crystal	symmetry	case	theory	result
LiSO3F	C2/m	+0.75% biaxial strain in the (001) plane	CHGNet 0.3.0+D3(BJ) (machine-learned potential)	energy difference ΔE with respect to the unstrained lattice 0.200 meV atom⁻¹; direction-averaged in-plane stress σ$_{ip}$ (positive for tension) 0.330 GPa
strontium chromium nitride Sr$_{3}$CrN$_{4}$	No. 61	-	r²SCAN	m$_{h}$* along b 4.1 m₀; m$_{h}$* along c 6.6 m₀; a-axis hole effective mass 6.9 m₀